{"compound": "Ge3N4", "space_group": "P31c", "system": "interstitial Ge, in equilibrium with the phases into which the crystal would decompose", "method": "r2SCAN with HSE06 band edges", "E_form (EF at midgap) [eV]": 2.18}
{"compound": "MgCoFeO₄", "space_group": "Imma, No. 74", "system": "(110) face", "method": "the study of adsorption in HSE06+D4 (starting from r2SCAN's structures)", "HSE06-D4 adsorption energy of CO [eV]": -1.37, "HSE06-D4 adsorption energy of H₂O [eV]": -1.10, "CO adsorption energy minus H₂O adsorption energy using HSE06 with Grimme's D4 dispersion correction [eV]": -0.27}
{"compound": "monoclinic sodium hexafluoroferrate", "method": "r2SCAN+U", "largest sphere-integrated spin magnetic moment [μ_B]": 4.09, "average spin splitting in the highest 1 eV of occupied states [eV]": 0.006, "average spin splitting in the lowest 1 eV of unoccupied states [eV]": 0.00, "altermagnetic stabilisation energy, min E_other − min EAM [meV per magnetic atom]": 0.0}
{"compound": "ZrFe₄Pd", "space_group": "F4̄3m, No. 216", "method": "HSE06", "remark": "without LO-TO splitting", "highest phonon wavenumber at q = 0 (without LO–TO splitting) [cm-1]": 369}
{"compound": "monoclinic Cu₂SiS₃", "system": "hole-type charge carriers", "method": "HSE06 with spin–orbit coupling", "Seebeck coefficient (1e+18 cm⁻³ doping, 900 K) [μV K⁻¹]": 768, "Seebeck coefficient (1e+19 cm⁻³ doping, 900 K) [μV K⁻¹]": 570, "Seebeck coefficient (1e+20 cm⁻³ doping, 900 K) [μV K⁻¹]": 372, "Seebeck coefficient (1e+21 cm⁻³ doping, 900 K) [μV K⁻¹]": 186}
{"compound": "Sc3SiN", "space_group": "P4/mbm", "system": "(100) surface, 6.0 Å film", "method": "LDA", "remark": "doubtful: it includes the strain energy of another functional's geometry", "γ_surf [J/m²]": 1.7}
{"compound": "BaPt(AsO₄)₂", "space_group": "C2/m, No. 12", "method": "r²SCAN", "remark": "without LO-TO splitting", "highest phonon wavenumber at q = 0 (without LO–TO splitting) [cm-1]": 913}
{"compound": "Na₃PTe₄", "space_group": "I4̄3m, No. 217", "method": "GGA-PBEsol", "lowest zone-centre optic mode frequency (negative when imaginary) [cm-1]": 19.67}
{"compound": "3R-tungsten diselenide", "space_group": "R3m, No. 160", "system": "Re replacing W (Re_{W})", "method": "r2SCAN+rVV10 with HSE06 band edges", "zero-phonon line (ZPL) for hole capture at q = 0 [eV]": 1.06, "E_rel (h⁺ capture at q = 0) [eV]": 0.14, "average vibrational quantum for hole capture by a center of charge 0 [meV]": 17, "lower bound on the Huang–Rhys factor S for hole capture in charge state 0": 7.9, "classical activation energy for non-radiative capture of a hole by the defect with charge 0 [eV]": 1.59, "peak photon energy emitted if hole capture by the 0 charge state is radiative [eV]": 0.93}
{"compound": "LaSb₃O₉", "space_group": "Cmcm, No. 63", "system": "native O interstitial (Oᵢ)", "method": "r2SCAN with HSE06 band edges", "no. of unpaired e⁻ (charge +2)": 0.00, "no. of unpaired e⁻ (charge +1)": 1, "no. of unpaired e⁻ (charge 0)": 0.00, "no. of unpaired e⁻ (charge -2)": 0.00}
{"compound": "EuSc₂Se₄", "space_group": "Pnma, No. 62", "method": "HSE06", "theoretical Eg [eV]": 1.5}
{"compound": "rock-salt lead sulfide", "system": "neutral Pb vacancy defect (v_{Pb}), Pb-rich", "method": "r2SCAN+rVV10", "formation energy of the unrelaxed defect [eV]": 2.40, "Δμ_tot [μ_B]": 0.0}
{"compound": "Cd₄SF₆", "space_group": "P4₂/nmc, No. 137", "method": "r²SCAN", "V/N [Å^3/atom]": 16}
{"compound": "TaHfWMo", "space_group": "F4̄3m, No. 216", "method": "GGA-PBEsol", "formation energy per atom [eV per atom]": 0.0}
{"compound": "Sm₃Si₂O₆Cl₅", "space_group": "C2/m, No. 12", "method": "r²SCAN", "elastic constant C11 [GPa]": 130, "elastic constant C12 [GPa]": 20.9, "elastic constant C13 [GPa]": 49.4, "elastic constant C22 [GPa]": 92.6, "elastic constant C23 [GPa]": 5.3, "elastic constant C33 [GPa]": 112}
{"compound": "RuInSn₂", "space_group": "Cmcm, No. 63", "method": "r²SCAN", "(ρλ)_max (worst transport axis) [×10⁻¹⁶ Ω m²]": 40.1}
{"compound": "BiNiO₄", "space_group": "I4₁md, No. 109", "method": "r2SCAN+U", "V/N [Å^3/atom]": 12}
{"compound": "K4PbNp3O12", "space_group": "Im-3m", "method": "r²SCAN", "ΔE to next VB (same spin) [eV]": 0.00}
{"compound": "Sm₃CuSnS₇", "space_group": "P6₃, No. 173", "method": "r²SCAN", "dNN(Cu–S) [Å]": 2.23, "dNN(Sn–S) [Å]": 2.38, "dNN(Sm–S) [Å]": 2.77}
{"compound": "ordered AgInTe₁.₅S₀.₅", "space_group": "C2, No. 5", "system": "F replacing S (F_{S}), in the growth that favours it most", "method": "r2SCAN+rVV10 with HSE06 band edges", "E_form (EF at midgap) [eV]": 1.25}
{"compound": "Cs₆ZnTl₆Ge₆", "space_group": "R3̄, No. 148", "system": "(101̄1) face", "method": "r²SCAN", "valence band maximum below the vacuum level [eV]": 2.4}
{"compound": "SmCuIn", "space_group": "P-62m", "method": "r²SCAN", "ħω_ph at 50% of cumulative ρ(77 K) [meV]": 9.7}
{"compound": "Ag3In2Ge", "space_group": "P6/mmm", "method": "r²SCAN", "V/N [Å^3/atom]": 22}
{"compound": "CsScSnCl6", "space_group": "P312", "method": "HSE06", "theoretical Eg [eV]": 4.2}